Simulation summary

compound & space group & theory & result \\
\hline
monoclinic platinum disulfide & C2/m, #12 & HSE06+D3 & cell volume 230.1 Å³; number of formula units Z 4; volume per atom 19.18 Å³ \\
GdCu5 & P6/mmm & PBE & conventional cell volume (6 atoms) 91.32 Å³ \\
orthorhombic CaMg3O4 & Cmmm, #65 & PBEsol & volume of the conventional unit cell 167.2 Å³; number of formula units Z 2 \\
Rb4HCl3 & Cmmm & r2SCAN & cell volume V 551.7 Å³; number of formula units Z 2 \\
LiNbOsGe & F-43m & N12 & volume of the unit cell (16 atoms) 222.6 Å³ \\
trigonal GaBNSb & P3m1, #156 & r2SCAN+rVV10 & cell volume V (Z = 1) 65.08 Å³ \\
orthorhombic Te2SO7 & Pmn21, #31 & r2SCAN+rVV10 & unit-cell volume 284.4 Å³; number of formula units Z 2 \\
monoclinic Mo4S5Te3 & Pm, #6 & PBE+D3(BJ) & volume of the conventional unit cell 237.2 Å³; number of formula units Z 1; volume per atom 19.77 Å³ \\
BaPtGa & P213 & r2SCAN & cell volume V (Z = 4) 324.7 Å³ \\
orthorhombic ruthenium diboride & - & r2SCAN+rVV10 & unit cell volume 53.52 Å³; number of formula units Z 2 \\
Na4Ni2O5 & C2 & r2SCAN & cell volume 279.8 Å³; number of atoms in the cell 22 \\
B2 FeCo & - & r2SCAN & unit-cell volume (Z = 1) 22.85 Å³ \\
ScAgCuAl & F-43m & PET-MAD-S 1.6 (machine-learned potential) & cell volume V (Z = 4) 260.5 Å³ \\
hexagonal Zr4PbC2Se & P-6m2, #187 & r2SCAN+rVV10 & volume of the conventional unit cell (Z = 1) 139.6 Å³ \\
Ag5Si & P-62m & PET-OMat-S (machine-learned potential) & volume of the unit cell 103.3 Å³; number of formula units Z 1; volume per atom 17.21 Å³ \\
trigonal WReS3Te & P3m1, #156 & PBE+D3(BJ) & conventional cell volume (6 atoms) 114.1 Å³ \\